## NSb3Sc5 in P63/mcm, No. 193
r²SCAN results
net spin moment (with spin-orbit coupling): 1.31 μB per formula unit

## Nb4Ru5Pt in C2/m
r²SCAN results
formation energy: -0.35 eV per atom

## GaInZr4 in I422, No. 97
PBEsol results
density of states within about 0.2 eV of the Fermi level: 0.967 states/eV per atom
shear modulus (Hill average): 51.30 GPa
Young's modulus (Hill average): 133.1 GPa
elastic constant C11: 150.1 GPa
elastic constant C12: 87.70 GPa
elastic constant C13: 83.60 GPa

## Cl7STa3 in Cm, No. 8
r²SCAN+rVV10 shifted to the HSE06 gap results
refractive index at long wavelengths: 2.48
electronic permittivity: 6.13
refractive index at 589 nm: 1.85
birefringence at long wavelengths: 0.437
birefringence at 589 nm: 0.551
onset of direct absorption at 1 per μm: 1.74 eV

## TbAsO4 in I41/amd, at 300 K
r²SCAN results
median free path (heat carriers): 49 nm
median speed (heat carriers): 3.1 km/s
median lifetime (heat carriers): 16 ps

## Co2MnO6 in P-1, No. 2
r²SCAN+U+rVV10 results
largest spin moment within a sphere: 2.61 μB

## CaNiSrZn (11-20) surface in R3m, No. 160, 6.3 Å slab
HSE06 results
work function: 2.99 eV

## wurtzite zinc(II) sulfide in P63mc, No. 186, zinc on the sulfur site (Zn_S)
HSE06 results
zero phonon line (hole capture at charge +1): 1.98 eV
relaxation energy (hole capture at charge +1): 0.66 eV
mean phonon energy (hole capture at charge +1): 22 meV
lower bound on the Huang Rhys factor (hole capture at charge +1): 30.3
classical barrier to nonradiative capture (hole capture at charge +1): 0.66 eV
emission peak if radiative (hole capture at charge +1): 1.32 eV